Crystal & Symmetry & Method & Result \\
\hline
AlRu₂B₂ & No. 127 & DFT-PBEsol & unit cell volume 101.4 Å³; number of atoms in the cell 10 \\
CoNiCuAl3 & Pm & DFT-PBEsol & unit cell volume (12 atoms) 143.4 Å³ \\
CdHgSSe & No. 156 & DFT (LDA) & unit cell volume 103.7 Å³; number of atoms in the cell 4 \\
Li₂CaPaSe₄ & No. 119 & DFT-r2SCAN & unit cell volume (Z = 2) 389.6 Å³ \\
CaAuP & No. 194 & PET-OMAD-S (machine-learned potential) & unit cell volume (Z = 2) 121.4 Å³; volume per atom 20.23 Å³ \\
RbIrTe2 & R-3m & DFT-r2SCAN & unit cell volume (hexagonal axes) 354.3 Å³; number of atoms in the cell 12 \\
Li4CrHf3S8 & R-3m & DFT-r2SCAN & unit cell volume (hexagonal axes) 830.9 Å³; number of formula units Z 3 \\
zincblende boron monophosphide & - & DFT-PBE & unit cell volume (8 atoms) 94.13 Å³; volume per atom 11.77 Å³ \\